Simulation summary

## MgGaB4 (Immm, orthorhombic)
r2SCAN meta-GGA results
density: 4.070 g/cm³
mean distance to the nearest neighbour: 1.989 Å
lattice constant a: 3.073 Å
lattice constant b: 5.266 Å
lattice constant c: 6.921 Å
mean distance from the Mg site to its 12 nearest neighbours: 2.464 Å

## a-Si0.68Al0.32O0.439N0.934
r2SCAN+rVV10 results
remark: a learned potential made the glass
density: 2.93 g/cm³

## BiSbTe4 (P3m1, trigonal)
r2SCAN meta-GGA results
density: 6.55 g/cm³
energy above competing phases: 18 meV/atom
cohesive energy: 2.46 eV/atom

## BaIr2In3 (Cmcm, orthorhombic)
r2SCAN+rVV10 results
density: 10.36 g/cm³
energy above competing phases: 9 meV/atom
cohesive energy: 4.62 eV/atom
states at Fermi level: 0.46 per eV per atom

## amorphous W71Ni29
r2SCAN meta-GGA results
remark: a learned potential made the glass
density: 16.764 g/cm³
mean coordination: 12.58
mean bond length: 2.761 Å
formation energy: 0.284 eV/atom

## a-Ge28Se49Te23
r2SCAN+rVV10 results
remark: a learned potential made the glass
density: 4.58 g/cm³

## CaGa5 (P6/mmm, hexagonal)
r2SCAN+rVV10 results
density: 5.45 g/cm³
energy above competing phases: 182 meV/atom
cohesive energy: 3.07 eV/atom
states at Fermi level: 0.36 per eV per atom

## Ba24Ge7ReO40 (I-4m2, tetragonal)
r2SCANh results
density: 6.15 g/cm³
energy above competing phases: 22 meV/atom